DFT results

[r2SCAN+rVV10] Ba8RhAs3I4 (space group R-3m, rhombohedral): barium 5p occupation number per atom = 6.0, occupied Ba 5p band center relative to the valence band maximum = -12.82 eV, rhodium 4d occupation number per atom = 9.2, occupied Rh 4d band center relative to the valence band maximum = -0.38 eV, arsenic 4s occupation number per atom = 1.8, occupied As 4s band center relative to the valence band maximum = -8.26 eV
[HSE06 + SOC] LaTiNbO6 (space group C2, monoclinic), p-type transport: Seebeck coefficient (1e+18 cm⁻³ doping, 300 K) = 683 μV K⁻¹, Seebeck coefficient (1e+19 cm⁻³ doping, 300 K) = 485 μV K⁻¹, Seebeck coefficient (1e+20 cm⁻³ doping, 300 K) = 292 μV K⁻¹, Seebeck coefficient (1e+21 cm⁻³ doping, 300 K) = 127 μV K⁻¹
[r2SCAN with HSE06 band edges] Rh2O3(II)-type Ga2O3, Al_Ga defect, in the growth that favours it most: defect formation energy of the +2 charge state for EF at the valence band edge = -1.20 eV
[r2SCAN with HSE06 band edges] TiB2 on AlN(000-1) (remark: this method failed its lab check): n-type barrier height = 0.34 eV, p-type barrier height = 5.27 eV
[r2SCAN+U] Sr4ScMoO8 (space group P2/m, monoclinic), (0 0 1) slab, terminated by 2 O, with 2 Sr beneath: out-of-plane displacement of outer oxygen atoms (positive away from the slab centre) = -0.05 angstrom
[r2SCAN+rVV10 with HSE06 band edges] Mo2N(001)/SnF4(001) stack (remark: this method failed a lab check: a barrier's change between two metals on one substrate): n-type barrier height = -0.0297 eV, p-type barrier height = 5.57 eV
[r²SCAN] PbBeF4 (space group I41/amd): main component Vzz of the EFG tensor at Pb = -7.84 ×10²¹ V/m², Pb quadrupolar asymmetry parameter ηQ = 0.00, main component Vzz of the EFG tensor at Be = -0.044 ×10²¹ V/m², Be quadrupolar asymmetry parameter ηQ = 0.00, modulus of the beryllium nuclear quadrupole coupling e²Qq/h = 0.057 MHz, highest nuclear quadrupole resonance frequency of beryllium = 0.028 MHz
[PBEsol] MgZrCo (space group Cmcm, orthorhombic), Mg_Co⁰ defect, 36-atom cell: mean density of states in a window of roughly ±0.4 eV centred on EF = 0.740 states/eV per atom
[r2SCAN+rVV10] Cs2Bi2ZnSe5 (space group Pnma, orthorhombic): occupied Zn 3d band center relative to the valence band maximum = -6.19 eV, selenium 4p occupation number per atom = 4.9, occupied Se 4p band center relative to the valence band maximum = -1.72 eV
[r²SCAN] NbFe2Ni8 (space group C2/m): main component Vzz of the EFG tensor at Nb = -1.42 ×10²¹ V/m², Nb quadrupolar asymmetry parameter ηQ = 0.82, modulus of the niobium nuclear quadrupole coupling e²Qq/h = 11.0 MHz, highest nuclear quadrupole resonance frequency of niobium = 1.73 MHz, main component Vzz of the EFG tensor at Fe = -0.53 ×10²¹ V/m², Fe quadrupolar asymmetry parameter ηQ = 0.15
[HSE06] Ag3AuS2 (space group R32, rhombohedral), (02-21) slab, S-terminated, with Ag beneath, from the bulk band edges: CBM depth below vacuum = 4.13 eV
[r2SCAN+rVV10 with HSE06 band edges] Pb2ZrTiO6(110) [perovskite (100)] deposited on Ca3WO6(001): valence-band edge of Pb2ZrTiO6 above that of Ca3WO6 = 1.27 eV
[r²SCAN] Pt2Ga13 (space group P-1, triclinic): electronic DOS at the Fermi energy = 0.30 per eV per atom
[r²SCAN] La2Au4GeBi (space group P-3m1): lightness (L*) = 76, redness (a*) = 6, CIELAB yellow-blue coordinate b* = -1, CIELAB chroma C* = 6
[r2SCAN+rVV10] Pnma YF3(111) on Fm-3m Rh(110) (remark: this method missed its lab check): out-of-plane ε∞ of the film = 2.57
[vdW-DF-cx] RbBrF2 (space group R-3m, rhombohedral): lowest optical-branch frequency at the BZ center (negative for an imaginary mode) = 76.77 cm^-1